Compound	Space group	Theory	Volume of the conventional unit cell (36 atoms) [Å³]	Volume per atom [Å³]
Ba2AlInO5	No. 42	r2SCAN	559.8	15.55